Calculated properties

tetragonal intermetallic MgPd₆Al [P4/mmm, no. 123]; r²SCAN; unscreened free-carrier plasma energy ħω_p: 5.31 eV; minimum principal-axis bare plasma energy ħω_p,min: 5.23 eV; localised surface plasmon Q factor (−ε_1/ε_2) for 633 nm light: 0.26; percentage of solar radiation absorbed by an opaque slab: 34 %; luminous transmittance T_lum for a 10 nm thin film: 20 %; energy width ΔE of the hyperbolic window: 0.00 eV
cubic intermetallic Sr₂NiPtZn₆ [Fm3̄m, no. 225]; r²SCAN; unscreened free-carrier plasma energy ħω_p: 3.68 eV; lowest plasmon energy ħω_pl: 12.22 eV; percentage of solar radiation absorbed by an opaque slab: 54 %; luminous transmittance T_lum for a 10 nm thin film: 35 %; average imaginary part of the interband relative permittivity (800–2500 nm): 10
orthorhombic intermetallic NbW₂Mo₃ [Imma, no. 74]; r²SCAN; unscreened free-carrier plasma energy ħω_p: 7.27 eV; minimum principal-axis bare plasma energy ħω_p,min: 7.16 eV; lowest plasmon energy ħω_pl: 10.82 eV; localised surface plasmon Q factor (−ε_1/ε_2) for 633 nm light: 0.05; percentage of solar radiation absorbed by an opaque slab: 35 %; luminous transmittance T_lum for a 10 nm thin film: 16 %
TlMnSe2 [R-3m]; r²SCAN; unscreened free-carrier plasma energy ħω_p: 3.37 eV; minimum principal-axis bare plasma energy ħω_p,min: 3.26 eV; lowest plasmon energy ħω_pl: 17.63 eV; percentage of solar radiation absorbed by an opaque slab: 58 %; luminous transmittance T_lum for a 10 nm thin film: 53 %; energy width ΔE of the hyperbolic window: 0.00 eV
trigonal intermetallic BaInSn [P3m1, no. 156]; r²SCAN; unscreened free-carrier plasma energy ħω_p: 3.17 eV; lowest plasmon energy ħω_pl: 10.31 eV; interband transition threshold: 0.48 eV; percentage of solar radiation absorbed by an opaque slab: 56 %; luminous transmittance T_lum for a 10 nm thin film: 34 %; energy width ΔE of the hyperbolic window: 0.00 eV
cubic intermetallic Sr₃Ru₄Ga₄ [I4̄3m, no. 217]; r²SCAN; unscreened free-carrier plasma energy ħω_p: 1.57 eV; lowest plasmon energy ħω_pl: 12.57 eV; localised surface plasmon Q factor (−ε_1/ε_2) for 633 nm light: 0.59; percentage of solar radiation absorbed by an opaque slab: 41 %; luminous transmittance T_lum for a 10 nm thin film: 40 %; average imaginary part of the interband relative permittivity (800–2500 nm): 50
orthorhombic Hf₃ZnO (hafnium zinc oxide) [Cmcm, no. 63]; r²SCAN; unscreened free-carrier plasma energy ħω_p: 3.81 eV; minimum principal-axis bare plasma energy ħω_p,min: 2.24 eV; lowest plasmon energy ħω_pl: 16.23 eV; percentage of solar radiation absorbed by an opaque slab: 47 %; luminous transmittance T_lum for a 10 nm thin film: 28 %; energy width ΔE of the hyperbolic window: 0.00 eV
cubic intermetallic TiGa₃ [Pm3̄m, no. 221]; r²SCAN; unscreened free-carrier plasma energy ħω_p: 6.78 eV; lowest plasmon energy ħω_pl: 15.23 eV; percentage of solar radiation absorbed by an opaque slab: 37 %; luminous transmittance T_lum for a 10 nm thin film: 20 %; average imaginary part of the interband relative permittivity (800–2500 nm): 27